Simulation summary

When Mn1 Pd2 Si1 (Cmcm) is calculated with r²SCAN+SOC, the Pd orbital moment for magnetization along the c axis is 0.005 Bohr magnetons.
We ran r²SCAN+SOC on Cl6 Tc1 Tl2 (Fm-3m) and found that its Cl orbital moment for magnetization along the c axis is 0.002 Bohr magnetons and its m_L(Cl) with spins along the a direction is 0.002 Bohr magnetons.
When Co2 N1 Ta4 (Fd-3m) is calculated with r²SCAN+SOC, the m_L(Co) with spins along the a direction is 0.122 Bohr magnetons.
We ran r²SCAN+SOC on Cr2 La3 N6 (I4/mmm) and found that its Cr orbital moment for magnetization along the c axis is -0.024 Bohr magnetons and its m_L(Cr) with spins along the a direction is -0.021 Bohr magnetons.
When Br6 Mg1 Mn1 (P-31m) is calculated with r²SCAN+SOC, the Mn orbital moment for magnetization along the c axis is 0.054 Bohr magnetons and the Mn orbital magnetic moment (spin quantization axis along [210]) is 0.040 Bohr magnetons.
When Co2 Sb1 Te1 (P-6m2) is calculated with r²SCAN+SOC, the Co orbital moment for magnetization along the c axis is 0.055 Bohr magnetons and the m_L(Co) with spins along the a direction is 0.074 Bohr magnetons.
We ran r²SCAN+SOC on antiperovskite Mn3InN and found that its In orbital moment for magnetization along the c axis is -0.001 Bohr magnetons, its N orbital moment for magnetization along the c axis is -0.003 Bohr magnetons, its m_L(In) with spins along the a direction is -0.003 Bohr magnetons and its m_L(N) with spins along the a direction is 0.000 Bohr magnetons.
We ran r²SCAN+SOC on Ba1 Bi2 Mn2 (I4/mmm) and found that its Mn orbital moment for magnetization along the c axis is 0.069 Bohr magnetons and its m_L(Mn) with spins along the a direction is 0.058 Bohr magnetons.